First-principles data

Crystal & Space group & Case & experiment & Functional & Remark & Result \\
\hline
wurtzite zinc oxide & No. 186 & Ga at the Zn position & ZnO (P63mc): defect level below the conduction band = 55 meV (for Ga, shallow donor) & r2SCAN with HSE06 band edges & further charges may be stable & (0/+) level's depth below the conduction band minimum 0.03 eV \\
MgTaCo$_{2}$ & No. 225 & - & - & r2SCAN meta-GGA & - & density of states at the Fermi level 0.28 per eV per atom \\
BeCd$_{3}$S$_{4}$ & No. 121 & - & - & HSE03 & - & theoretical lowest direct bandgap 2.510 eV; harmonic average of the effective mass of holes over crystal directions 0.433 m_e \\
RbFe(SeO$_{4}$)$_{2}$ & No. 150 & - & - & r2SCAN+U shifted to the HSE06 gap & - & n$_{∞}$ 1.75; high-frequency dielectric constant ε$_{∞}$ 3.05; real part of the complex refractive index at 589 nm 1.79; static electronic birefringence 0.026; optical anisotropy Δn (589 nm) 0.033; ν$_{d}$ 22 \\
AgHg$_{2}$InS$_{4}$ & No. 8 & - & - & r2SCAN + SOC & The undoped crystal's own electrons and holes change the coefficient by 10 μV/K or more up to 10¹⁹ per cm³ at 300 K, up to 10²⁰ at 600 K and up to 10²⁰ at 900 K, and the second set's often at heavier doping and lower temperature too. Those values, of which some even have their sign reversed, hang on the gap, and on giving electrons and holes the same relaxation time. r2SCAN usually makes a gap too narrow. HSE06 gives these bands a gap of 0.68 eV & intrinsic σ/τ along the most conductive axis at 300 K 0.44 ×10¹⁸ per Ω m s; intrinsic σ/τ along the most conductive axis at 600 K 1.7 ×10¹⁸ per Ω m s; intrinsic σ/τ along the most conductive axis at 900 K 3.5 ×10¹⁸ per Ω m s; undoped σ/τ along the second-best conducting axis at 300 K 0.23 ×10¹⁸ per Ω m s; undoped σ/τ along the second-best conducting axis at 600 K 1.1 ×10¹⁸ per Ω m s; undoped σ/τ along the second-best conducting axis at 900 K 2.4 ×10¹⁸ per Ω m s \\
KBrF6 & R-3m & - & - & r2SCAN meta-GGA & - & ab-plane effective electron mass 6.9 m_e; electron effective mass along c 2.8 m_e \\
La2Pd4ZnGa3 & P-4m2 & - & - & r2SCAN meta-GGA & - & λ$_{dip}$ (reflectance) 420 nm; R$_{min}$ at the reflectivity dip 37 % \\
Mg$_{3}$NiO$_{4}$ & No. 123 & temperature: 300, grain: 20 & - & r2SCAN+U & without scattering by spins & lattice thermal conductivity along the most conductive direction at 300 K (BTE, r2SCAN+U) 36.32 W/(m K); average lattice thermal conductivity of the isotopically pure crystal at 300 K (BTE, r2SCAN+U) 34.94 W/(m K); κ$_{ph}$,a (300 K, r2SCAN+U BTE) 36.32 W/(m K); b-axis κ$_{L}$ at 300 K from the phonon BTE with r2SCAN+U 36.32 W/(m K); c-axis lattice thermal conductivity at 300 K from the Boltzmann transport equation with r2SCAN+U 26.24 W/(m K) \\